Calculated properties

TiNbRu2 (space group P4/mmm, No. 123); MACE-MPA-0 (machine-learned potential); unit cell volume (Z = 1) 61.07 Å³
calcium metaborate (space group P2_1/c, No. 14); r²SCAN; unit cell volume 501.8 Å³; number of formula units Z 8; volume per atom 8.960 Å³
sodium lutetium sulfide (space group I4_1/amd, No. 141); r²SCAN; unit cell volume 337.4 Å³; number of formula units Z 4
Y2Ru2Zn2C (space group C2/m, No. 12); r²SCAN; unit cell volume (Z = 2) 241.9 Å³
Hf5SiN8 (space group F-43m); GGA-PBE; unit cell volume 699.2 Å³; number of atoms in the cell 56
Cs3Mn2VO6 (space group P-1); PBE+U; unit cell volume (Z = 2) 488.2 Å³; volume per atom 20.34 Å³
Li2LaIn (space group Fm-3m, No. 225); PBEsol+D3(BJ); unit cell volume 325.6 Å³; number of atoms in the cell 16
FeAu2AlO4 (space group C2/m, No. 12); r²SCAN+U; unit cell volume (Z = 2) 188.8 Å³
LaEuSe2 (space group R-3m, No. 166); r²SCAN+rVV10; unit cell volume (hexagonal axes) 334.6 Å³; number of formula units Z 3
RbNbBr3 (space group P6_3/mmc, No. 194); r²SCAN; unit cell volume 311.0 Å³; number of formula units Z 2
ordered Zr0.5Ti0.5O2 (space group I-4m2, No. 119); MACE-MPA-0 (machine-learned potential); unit cell volume 161.0 Å³; number of atoms in the cell 12
In2AlAs3 (space group P3m1, No. 156); PET-OMAD-S (machine-learned potential); unit cell volume (12 atoms) 316.8 Å³; volume per atom 26.40 Å³